First-principles data

r2SCAN meta-GGA gives the (110) surface of Nb4Al2C (Fd-3m) a γ_surf of 2.4 J/m^2.
r2SCAN meta-GGA predicts that a (120)-oriented surface of ordered Mg0.5Cd0.25Zn0.25O (Pmn21) has a γ_surf of 1.2 J/m^2.
r2SCAN meta-GGA predicts that the (210) surface of Mn5PdPt4 (P4/m) has a γ_surf of 2.1 J/m^2.
r2SCAN meta-GGA gives a (001)-oriented surface of Hf3Zr2Fe2 (C2/m) (terminated by Hf over Fe) a γ_surf of 2.0 J/m^2.
DFT-LDA gives a (110)-oriented surface of Ti2Ni (I4/mmm) (12.6 Å slab) (remark: doubtful: it includes the strain energy of another functional's geometry) a γ_surf of 2.3 J/m^2.
r2SCAN meta-GGA predicts that a (114)-oriented surface of Fe3Ni12Zn (P4/mmm) has a γ_surf of 2.2 J/m^2.
r2SCAN meta-GGA predicts that a (02-21)-oriented surface of Zr2NiAl3 (R-3m) has a γ_surf of 1.9 J/m^2.
r2SCAN+rVV10 predicts that the (133) surface of Ba3Bi5 (Fdd2) has a γ_surf of 0.5 J/m^2.